DFT results

We ran r2SCAN meta-GGA on MgAg4Al3 (C2/m) and found that its Ag-4d N(EF) per eV per Ag atom is 0.033 and its Al-3p N(EF) per eV per Al atom is 0.24.

We ran HSE12s on Sn2PbSi (P-6m2) and found that its volume is 32.2 A^3/atom.